Simulation summary

PET-MAD-S 1.6 (machine-learned potential) run on tetragonal YOs2Si2 [I4/mmm, No. 139] finished: unit cell volume = 166.5 Å³, number of formula units Z = 2
PET-OMat-S (machine-learned potential) run on tetragonal FeTl2 [I4_1/amd, No. 141] finished: conventional cell volume = 277.6 Å³, number of atoms in the cell = 12
GAM run on Be2CdZnTe4 [P3m1] finished: unit-cell volume = 232.9 Å³, number of atoms in the cell = 8
HSE03 run on α′-Ag3In finished: unit cell volume (4 atoms) = 74.99 Å³